monoclinic ordered AlP$_{0.6}$As$_{0.4}$ (space group #8) was studied in HSE, where its formation enthalpy equals -0.69 eV atom⁻¹.

Within r²SCAN, tetragonal SrAu$_2$S$_4$ (space group #88) is found to have a formation enthalpy of -0.79 eV atom⁻¹.

Within r²SCAN, tetragonal YNiRuGe$_2$ (space group #119) is found to have a formation enthalpy of -0.69 eV atom⁻¹.

Within r2SCAN+rVV10, monoclinic C$_{14}$H$_{14}$N$_4$O$_4$Zn (space group #9) is found to have a formation enthalpy of -0.28 eV atom⁻¹.

Within PBEsol+D3(BJ), CsRbCuAuCl6 (space group I-4m2) is found to have a formation enthalpy of -1.32 eV atom⁻¹.

trigonal La$_2$Pd$_6$Sn (space group #164) was studied in mBEEF (remark: doubtful: it includes the strain energy of another functional's geometry), where its formation enthalpy equals -0.86 eV atom⁻¹.

Within r²SCAN, tetragonal Ti$_5$Si$_2$Bi (space group #140) is found to have a formation enthalpy of -0.60 eV atom⁻¹.

Within r²SCAN, orthorhombic WRhIr$_2$ (space group #38) is found to have a formation enthalpy of -0.35 eV atom⁻¹.

Within AM05, Au5In (space group P-62m) is found to have a formation enthalpy of -0.10 eV atom⁻¹.

Within r²SCAN, triclinic La(SeO$_3$)F (space group #2) is found to have a formation enthalpy of -2.54 eV atom⁻¹.

tetragonal Li$_2$O$_2$ (space group #136) was studied in r²SCAN, where its formation enthalpy equals -1.48 eV atom⁻¹. In experiments on Li2O2 (P63/mmc), the formation enthalpy is -151.9 kcal/mol (298 K).

Within r2SCAN+rVV10, a random alloy of Hg0.114Zn0.886Te (space group F-43m) is found to have a formation enthalpy of -0.49 eV atom⁻¹.

Within r²SCAN, tetragonal BaSr$_8$ (space group #139) is found to have a formation enthalpy of 0.01 eV atom⁻¹.

orthorhombic TiCl$_2$I$_2$ (space group #65) was studied in MS-B86bl (remark: doubtful: it includes the strain energy of another functional's geometry), where its formation enthalpy equals -1.03 eV atom⁻¹.

monoclinic Hf$_3$SnO$_2$ (space group #12) was studied in r2SCAN+D3(BJ) (remark: doubtful: it includes the strain energy of another functional's geometry), where its formation enthalpy equals -1.65 eV atom⁻¹.

Within rev-vdW-DF2, orthorhombic SnTe (space group #62) is found to have a formation enthalpy of -0.28 eV atom⁻¹. In the lab, SnTe (Fm-3m) shows a formation enthalpy of -61.3 kJ/mol (298 K).